Ir₃Rh (Pm3̄m) by HSE06 => lowest zone-center optical phonon frequency (negative if imaginary) 147.5 cm-1